DFT results

compound & space group & functional & net magnetic moment [μB/atom] \\
\hline
yttrium chromium fluoride YCrF6 & Fm-3m, #225 & LDA & 0.38 \\
Cs3Na2Al3TiF18 & R3m & r2SCAN & 0.00 \\
AlMgON & Pca21, #29 & HSE06 & 0.00 \\
bismuth selenide Bi8Se & P-3m1, #164 & r2SCAN+D4 & 0.00 \\
ZrZn2Sn intermetallic & P4/mmm, #123 & r2SCAN & 0.00 \\
Ag3Hg2Al3Te8 & P-4 & r2SCAN+rVV10 & 0.00 \\
Mg7VO8 & Fm-3m & r2SCAN & 0.00 \\
cadmium beryllium telluride CdBeTe2 & Pna21, #33 & HSE06+D3 & 0.00 \\